Calculations on Si on the In site neighboring Sn on the In site in CuAu-I ordered InGaAs2 (an ordered alloy) with hybrid DFT (HSE06) yield a binding energy (positive if they attract) (Fermi level at the valence band's top) of -0.26 eV, a binding energy (positive if they attract) (Fermi level at mid-gap) of -0.26 eV, a binding energy (positive if they attract) (Fermi level at the conduction band's bottom) of -0.26 eV and a binding energy (positive if they attract) (between neutral defects) of -0.26 eV.

With hybrid DFT (HSE06), we obtain for Li8OsO6 (P-1) a calculated least direct gap of 2.07 eV.

With DFT (r2SCAN), we obtain for ScMg3Cu4 (P4/mmm) a width of hyperbolic range of 0.00 eV and a mean interband ε2 from 800 to 2500 nm of 37.

Calculations on Ga4As2O9 (Pbam) (temperature: 300, mass of: Ga, mass: 27.0) with Boltzmann equation in r²SCAN, with Ga's mass set to 27 yield a share of the lattice thermal conductivity that is tunnelling between modes at 300 K by the Boltzmann equation in r2SCAN, with one element's mass changed of 11.38 %, a share of the heat-carrying phonons' scattering that is by four-phonon collisions at 300 K by the Boltzmann equation in r2SCAN, with one element's mass changed of 21.2 %, a free path beyond which half of the heat is carried at 300 K by the Boltzmann equation in r2SCAN, with one element's mass changed of 49.0 nm, a lattice thermal conductivity along a at 300 K by the Boltzmann equation in r2SCAN, with one element's mass changed of 4.94 W/(m K), a lattice thermal conductivity along b at 300 K by the Boltzmann equation in r2SCAN, with one element's mass changed of 5.50 W/(m K) and a lattice thermal conductivity along c at 300 K by the Boltzmann equation in r2SCAN, with one element's mass changed of 7.54 W/(m K).

Calculations on GdCoH6 (R-3m) with DFT (r2SCAN) yield a gap slope with pressure of -13.7 meV/GPa, a calculated gap slope with log volume of 1.15 eV, a log moment slope with log volume of 0.01 and a hydrostatic bulk modulus of 83.9 GPa.

Calculations on a-SiTaHfTiOx (Si:Ta:Hf:Ti = 30:26:25:19) with r²SCAN+rVV10 (remark: a learned potential made the glass) yield a density of 5.747 g/cm³, a Young's modulus of 85.619 GPa, a mean coordination of the cations of 5.165, a mean bond length of 1.907 Å and a formation energy of -3.197 eV/atom.

Calculations on In2F3 (C2/m) with DFT (r2SCAN) yield an electronic permittivity of 4.26, an ionic permittivity of 17.8, a refractive index of 2.06, a birefringence of 0.199, a reflectance below the gap of 0.121 and an electronic polarisability of 11.2 Å³ per formula unit.

With r²SCAN+rVV10, we obtain for KNaS2 (P-62m) an energy above hull of 46 meV/atom, a cohesive energy of 3.09 eV/atom and a density of 2.01 g/cm³.

Calculations on a tetragonal InGaSb2(100) [zincblende (110)]/orthorhombic GeF2(011) heterostructure with r²SCAN+rVV10 with HSE06 band edges yield a valence offset (film less substrate) of 2.95 eV and a conduction offset (film less substrate) of -2.08 eV.

Calculations on mobile electrons in SrSnSiO5 (C2/c) with HSE06+SOC yield a highest power factor over relaxation time (300 K) of 2.7 ×10¹⁰ W/(m K² s), a highest power factor over relaxation time (600 K) of 7.4 ×10¹⁰ W/(m K² s) and a highest power factor over relaxation time (900 K) of 13 ×10¹⁰ W/(m K² s).

With HSE06+SOC, we obtain for holes in AlB2-type ZrB2 (P6/mmm) a Seebeck coefficient at 600 K (doping 1e+18 per cm³) of -20 μV/K, a Seebeck coefficient at 600 K (doping 1e+19 per cm³) of -20 μV/K, a Seebeck coefficient at 600 K (doping 1e+20 per cm³) of -21 μV/K and a Seebeck coefficient at 600 K (doping 1e+21 per cm³) of -24 μV/K.

Calculations on D019 Fe3Ge (P63/mmc) (-1.2% biaxial strain in the (0001) plane) with MS2 yield a net moment of 1.6 μB per atom. Measurements on unstrained Fe3Ge (Ni3Sn type, P63/mmc) find a saturation moment per atom of 1.43 μB.

With r²SCAN+U, we obtain for ZnCoP2O7 (P-1) a shear modulus of 52.7 GPa, a Young's modulus of 130 GPa, a Poisson ratio of 0.23, a density of 4.16 g/cm³, a hydrostatic bulk modulus of 67.3 GPa and a universal anisotropy index of 1.3.

Calculations on amorphous silicon tantalum oxide (Ta/(Si+Ta) = 0.08) with a learned potential yield a density of 2.589 g/cm³, a number density of 65.000 atoms/nm³ and a mean coordination of the cations of 4.082.

Calculations on GeSSe (P-3m1) (on the lattice of HfSSe) with optB88-vdW yield a lowest optical phonon at the zone centre (negative if imaginary) of 20.49 cm⁻¹.

Calculations on In2HfF6 (P-3m1) with DFT (r2SCAN) yield a calculated least direct gap of 2.45 eV.